Calculated properties

We ran r2SCAN+rVV10 on CuCrAs$_{2}$S$_{6}$(001) surface in C2, #5 and found that its surface formation energy is 0.16 J/m².
We ran r²SCAN on Ti$_{2}$Ga(11$\bar{2}$0) surface in P6$_{3}$/mmc, #194 and found that its surface formation energy is 1.87 J/m².
We ran r²SCAN on V$_{5}$B$_{12}$(001) surface in C2/m, #12 and found that its surface formation energy is 2.40 J/m².
When VTc$_{2}$Ga(110) surface in Fm$\bar{3}$m, #225 is calculated with r2SCAN+rVV10, the surface formation energy is 2.73 J/m².
When Co$_{2}$Be(101) surface in I4/mmm, #139 is calculated with r²SCAN, the surface formation energy is 2.72 J/m².
When the (111) surface of Fe3As in Pm-3m (4.1 Å film) is calculated with rVV10+SOC (remark: doubtful: it includes the strain energy of another functional's geometry), the surface formation energy is 1.18 J/m².
We ran r²SCAN on Y$_{3}$N$_{2}$(01$\bar{1}$5) surface in R$\bar{3}$m, #166 and found that its surface formation energy is 1.05 J/m².
We ran r²SCAN on LiTiPd$_{6}$(100) surface in P4/mmm, #123 and found that its surface formation energy is 1.46 J/m².
When Cs$_{2}$SbOF$_{5}$(001) surface in Cm, #8 is calculated with r2SCAN+rVV10, the surface formation energy is 0.23 J/m².
We ran MEAM (force field) on Co$_{5}$Pd(10$\bar{1}$0) surface in P$\bar{3}$m1, #164 (8.8 Å slab) and found that its surface formation energy is 2.06 J/m².
When Ti$_{2}$Rh$_{3}$(001) surface in I4/mmm, #139 (22.4 Å slab) is calculated with rev-vdW-DF2 (remark: doubtful: it includes the strain energy of another functional's geometry), the surface formation energy is 1.90 J/m².
When InGa$_{3}$Se$_{4}$(11$\bar{2}$0) surface in P3m1, #156 is calculated with r2SCAN+rVV10, the surface formation energy is 0.78 J/m².
We ran r²SCAN on the (11-1) surface of LuYO2(O2) in Cm and found that its surface formation energy is 1.02 J/m².
When Ho$_{2}$FeC$_{4}$(110) surface in Ibam, #72 (terminated by Ho over C) is calculated with r²SCAN, the surface formation energy is 2.23 J/m².
When CaZn$_{2}$GaAl(100) surface in Imm2, #44 (10.2 Å slab) is calculated with vdW-DF-cx (remark: doubtful: it includes the strain energy of another functional's geometry), the surface formation energy is 1.37 J/m².
We ran r2SCAN+rVV10 on CaSnSe$_{2}$(0001) surface in R$\bar{3}$m, #166 and found that its surface formation energy is 0.37 J/m².
When the (001) surface of Fe5Pd in Cmmm is calculated with r²SCAN, the surface formation energy is 2.17 J/m².
When the (001) surface of Ti3W in P21/m (ending in Ti over Ti and TiW) is calculated with r²SCAN, the surface formation energy is 1.70 J/m².
When MgTl$_{2}$SiSe$_{4}$(100) surface in I$\bar{4}$2m, #121 (11.9 Å slab) is calculated with LAK (remark: doubtful: it includes the strain energy of another functional's geometry), the surface formation energy is 0.21 J/m².
We ran r2SCAN+rVV10 on HgBi$_{2}$(0001) surface in P$\bar{3}$m1, #164 and found that its surface formation energy is 0.39 J/m².
When Sr$_{4}$PtBO$_{3}$N(112) surface in P4/nmm, #129 is calculated with r2SCAN+rVV10, the surface formation energy is 0.84 J/m².
We ran r²SCAN on MoFe$_{2}$B$_{4}$(011) surface in Immm, #71 (terminated by half a layer of Mo over Fe) and found that its surface formation energy is 3.00 J/m².
We ran r2SCAN+SOC on Pt$_{8}$Ag(0001) surface in P$\bar{3}$1m, #162 (20.4 Å slab) and found that its surface formation energy is 1.59 J/m².
When the (010) surface of MgZn2S2Te in Imm2 (10.2 Å film) is calculated with GGA-PBEsol, the surface formation energy is 0.44 J/m².